Simulation summary

With r2SCAN+rVV10, we obtain for CeI4O12 [P42/n, No. 86] an E_above_hull of 0.0 meV/atom, a crystal binding energy relative to isolated atoms of 3.55 eV atom⁻¹, a density ρ of 5.48 g cm⁻³ and a ΔE_f with SOC of -0.926 eV atom⁻¹. With r2SCAN meta-GGA, we obtain for TlRb4F5 [I4, No. 79] an E_above_hull of 6 meV/atom, a crystal binding energy relative to isolated atoms of 3.61 eV atom⁻¹, a density ρ of 4.79 g cm⁻³ and a ΔE_f with SOC of -2.650 eV atom⁻¹.